B2 CoZr by r2SCAN (remark: not the ground state) => total magnetic moment 0.99 μB per formula unit
C15 ScIr2 (Fd-3m, cubic) by PBE => magnetic moment per formula unit 0.00 μB
SrZn2As2 (P-3m1, trigonal) by HSE06 => net magnetic moment 0.00 μB per formula unit
MgZnBe2Te4 (I-4, tetragonal) by r2SCAN => magnetic moment per formula unit 0.00 μB
CrSn2 (P6222, hexagonal) by PBEsol (remark: not the ground state) => magnetic moment 2.45 μB per formula unit
Ti6RhGa5 (Immm, orthorhombic) by r2SCAN (remark: the magnetic order is undecided) => total spin moment per formula unit 0.00 μB
CaRh6SiP3 (P-6m2) by r2SCAN => magnetic moment per formula unit 0.00 μB
WO2Cl (Imm2, orthorhombic) by r2SCAN => net magnetic moment 0.00 μB/formula unit
CuHg2GaSe4 (I-4, tetragonal) by r2SCAN => magnetic moment 0.00 μB per formula unit
UZnGa (P63/mmc, hexagonal) by r2SCAN (remark: another spin order may be lower) => total magnetic moment 3.02 μB per formula unit
La2MoN2O2 (P-6m2, hexagonal) by revPBE (remark: another spin order may be lower) => magnetic moment 1.15 μB per formula unit
Hg3Mo2O9 (P21/m, monoclinic) by HSE06 => magnetic moment 0.00 μB per formula unit
MnAu2Zn (Fm-3m, cubic) by r2SCAN => magnetic moment per formula unit 4.26 μB
Pt2Cu3Ni3 (Fmmm, orthorhombic) by HSE06 (remark: another spin order may be lower) => net moment m per formula unit 3.43 μB
ScTa2O6Br (Cmcm, orthorhombic) by r2SCAN+rVV10 => magnetic moment 0.00 μB per formula unit
CoFe2Ni (Cmmm, orthorhombic) by PBE (remark: another spin order may be lower) => magnetic moment per formula unit 7.37 μB
TiVHf2S8 (P-3m1, trigonal) by r2SCAN+D3(BJ) (remark: another spin order may be lower) => magnetic moment 1.00 μB per formula unit
SnF3 (P42/mcm, tetragonal) by r2SCAN+rVV10 => net moment m per formula unit 0.00 μB
PuNi5 (P6/mmm, hexagonal) by r2SCAN => magnetic moment 2.93 μB/formula unit
verbeekite (palladium diselenide) by r2SCAN+rVV10 => total magnetic moment 0.00 μB per formula unit
HfSnSeS2 (Pnma, orthorhombic) by r2SCAN+rVV10 => net magnetic moment 0.00 μB per formula unit
Li3Cd28VSe32 (P-42m, tetragonal) by r2SCAN+rVV10 => total spin moment 0.00 μB/formula unit
RbNaNbCl6 (P-31c, trigonal) by r2SCAN+rVV10 => total spin moment 1.00 μB per formula unit
Sb3AsSe6 (P21/m) by HSE06+D3 => magnetic moment 0.00 μB/formula unit